Q: What does Boltzmann equation in r2SCAN+rVV10 give for AgCuGa2Te2Se2 in C2, no. 5?
A: The off-diagonal share of the phonon thermal conductivity at 300 K (r2SCAN including dispersion interactions) is 4.00 %, the anisotropy factor κ_lat(max)/κ_lat(min) at T = 300 K from the BTE with the r2SCAN meta-GGA is 1.31, the lowest principal lattice thermal conductivity at 300 K from the phonon Boltzmann equation with r2SCAN force constants is 1.92 W/(m K), the mean phonon Γ/ω (r2SCAN+vdW, 300 K) is 3.0 % and the Tr(κ_L)/3 at 300 K from DFT (r2SCAN) and the Boltzmann transport equation is 2.21 W/(m K).